| Formula | Symmetry | Case | Method | Remark | Result | experiment |
|---|---|---|---|---|---|---|
| SrLaGa3O7 | Cmm2, No. 35 | - | r²SCAN, harmonic, at constant volume | - | harmonic heat capacity C_V at 298 K (r2SCAN) 233 J/(mol K) | - |
| Ni3CoS4 | P-43m, No. 215 | - | DFT (r2SCAN) | - | convex hull distance ΔE_hull 80 meV per atom; E_coh 4.23 eV atom⁻¹; DOS at E_F 0.62 per eV per atom; bare electronic specific heat coefficient γ 11.60 mJ/(mol K²); density ρ 4.59 g cm⁻³ | - |
| Rh2B | Pnma, No. 62 | - | DFT (r2SCAN) | - | convex hull distance ΔE_hull 83 meV per atom; E_coh 5.92 eV atom⁻¹; DOS at E_F 0.77 per eV per atom; bare electronic specific heat coefficient γ 5.43 mJ/(mol K²); density ρ 10.45 g cm⁻³ | - |
| Ag2CuSnSe3S | Cm, No. 8 | - | r²SCAN+rVV10 | - | convex hull distance ΔE_hull 48 meV per atom; E_coh 3.39 eV atom⁻¹; DOS at E_F 0.57 per eV per atom; bare electronic specific heat coefficient γ 10.64 mJ/(mol K²); density ρ 5.75 g cm⁻³; spin-orbit-corrected formation energy per atom -0.248 eV atom⁻¹ | - |
| TiAg6Al5 | Cmmm, No. 65 | (001) in-plane biaxial strain of +1% | PBEsol+DMFT | - | Sommerfeld constant 14.69 mJ/(mol K²) | - |
| Ti4V2C3As3 | C2/c, No. 15 | - | DFT (r2SCAN) | - | convex hull distance ΔE_hull 8 meV per atom; E_coh 5.85 eV atom⁻¹; DOS at E_F 0.51 per eV per atom; bare electronic specific heat coefficient γ 14.4 mJ/(mol K²); density ρ 6.02 g cm⁻³ | - |
| LiTaIr2 | Fm-3m | - | DFT (r2SCAN) | - | convex hull distance ΔE_hull 0.0 meV per atom; E_coh 6.62 eV atom⁻¹; DOS at E_F 0.05 per eV per atom; bare electronic specific heat coefficient γ 0.52 mJ/(mol K²); density ρ 16.62 g cm⁻³; spin-orbit-corrected formation energy per atom -0.674 eV atom⁻¹ | - |
| La2Pd4P3 | I-4m2 | - | PBEsol+DMFT | doubtful: differences from other cells or methods may come from unequal k-meshes, smearings or other settings | Sommerfeld constant 4.212 mJ/(mol K²) | - |
| BaZn2O3 | Cmc2_1, No. 36 | temperature: 600 | self-consistent phonons (a learned potential corrected by r²SCAN, on DFT's structure as the potential relaxed it when warm) | - | S_vib (600 K, SCPH, r2SCAN-corrected MLIP) 252.0 J/(mol K); σ^A (600 K, SCPH, r2SCAN-corrected MLIP, no zero-point motion) 0.35 | - |
| Ti5Al | Cmmm | - | PBEsol+DMFT | - | Sommerfeld constant 24.762 mJ/(mol K²) | - |
| Gd2BiO2 | I4/mmm, No. 139 | - | r²SCAN, harmonic, at constant volume | - | harmonic heat capacity C_V at 298 K (r2SCAN) 108.5 J/(mol K) | - |
| Yb3Os2O10 | C2/m | - | DFT (r2SCAN) | - | convex hull distance ΔE_hull 47 meV per atom; E_coh 5.64 eV atom⁻¹; DOS at E_F 0.77 per eV per atom; bare electronic specific heat coefficient γ 27.3 mJ/(mol K²); density ρ 10.08 g cm⁻³ | - |
| Ca2PuN2 | R-3m, No. 166 | - | r²SCAN+rVV10 | - | convex hull distance ΔE_hull 13 meV per atom; E_coh 4.74 eV atom⁻¹; DOS at E_F 0.38 per eV per atom; bare electronic specific heat coefficient γ 4.45 mJ/(mol K²); density ρ 5.97 g cm⁻³; spin-orbit-corrected formation energy per atom -1.217 eV atom⁻¹ | - |
| Sr3Au2Zn2Sb4 | P-3m1, No. 164 | - | r²SCAN+rVV10 | - | convex hull distance ΔE_hull 10 meV per atom; E_coh 3.35 eV atom⁻¹; DOS at E_F 0.03 per eV per atom; bare electronic specific heat coefficient γ 0.9 mJ/(mol K²); density ρ 7.00 g cm⁻³; spin-orbit-corrected formation energy per atom -0.809 eV atom⁻¹ | - |
| non-crystalline As29Te33Se38 (at.%) | - | - | r²SCAN+rVV10 | a learned potential made the glass | S_vib at T = 300 K 5.48 k_B per atom; phonon zero-point energy 22.5 meV per atom | - |
| hexagonal GaS | - | - | r²SCAN+rVV10 | - | Cv (T = 50 K) 10.8 J/(mol K); Cv (T = 100 K) 24.4 J/(mol K); Cv (T = 200 K) 39.4 J/(mol K); Cv (T = 298 K) 44.6 J/(mol K); Cv (T = 600 K) 48.4 J/(mol K); Cv (T = 1000 K) 49.4 J/(mol K) | heat capacity = 10.998 cal/(mol K) (298 K) |
| ordered MgTe0.5Se0.5 | I-42d, No. 122 | - | r²SCAN+rVV10 | - | vib. entropy (50 K) 10.6 J/(mol K); vib. entropy (100 K) 26.4 J/(mol K); vib. entropy (200 K) 52.0 J/(mol K); vib. entropy (298 K) 69.8 J/(mol K); vib. entropy (600 K) 103.4 J/(mol K); vib. entropy (1000 K) 128.6 J/(mol K) | - |
| Sc8IrAg2 | C2/m, No. 12 | - | DFT (r2SCAN) | - | convex hull distance ΔE_hull 12 meV per atom; E_coh 4.45 eV atom⁻¹; DOS at E_F 0.44 per eV per atom; bare electronic specific heat coefficient γ 11.6 mJ/(mol K²); density ρ 5.39 g cm⁻³; spin-orbit-corrected formation energy per atom -0.349 eV atom⁻¹ | - |
| ScPt7 | Fm-3m | - | DFT (r2SCAN) | - | convex hull distance ΔE_hull 26 meV per atom; E_coh 6.03 eV atom⁻¹; DOS at E_F 1.06 per eV per atom; bare electronic specific heat coefficient γ 20.00 mJ/(mol K²); density ρ 18.83 g cm⁻³; spin-orbit-corrected formation energy per atom -0.532 eV atom⁻¹ | - |
| Cs(NH3)NH2 | Pnma, No. 62 | - | DFT (r2SCAN) | - | Cv (T = 50 K) 35.2 J/(mol K); Cv (T = 100 K) 60.8 J/(mol K); Cv (T = 200 K) 89.6 J/(mol K); Cv (T = 298 K) 105.6 J/(mol K); Cv (T = 600 K) 131.2 J/(mol K); Cv (T = 1000 K) 152.8 J/(mol K) | - |
| Ti2V2C3N | R-3m, No. 166 | - | PBEsol+DMFT | - | Sommerfeld constant 10.440 mJ/(mol K²) | - |
| YPt6B2 | P6/mmm, No. 191 | - | DFT (r2SCAN) | - | convex hull distance ΔE_hull 0.0 meV per atom; E_coh 6.37 eV atom⁻¹; DOS at E_F 0.31 per eV per atom; bare electronic specific heat coefficient γ 6.66 mJ/(mol K²); density ρ 14.45 g cm⁻³; spin-orbit-corrected formation energy per atom -0.718 eV atom⁻¹ | - |
| Li2Cd3O4 | R-3m, No. 166 | - | r²SCAN, harmonic, at constant volume | - | harmonic heat capacity C_V at 298 K (r2SCAN) 186.3 J/(mol K) | - |
| Hg2P3Cl | C2/c, No. 15 | - | DFT (r2SCAN) | - | Cv (T = 50 K) 55.8 J/(mol K); Cv (T = 100 K) 87.6 J/(mol K); Cv (T = 200 K) 121.2 J/(mol K); Cv (T = 298 K) 134.4 J/(mol K); Cv (T = 600 K) 145.2 J/(mol K); Cv (T = 1000 K) 148.2 J/(mol K) | - |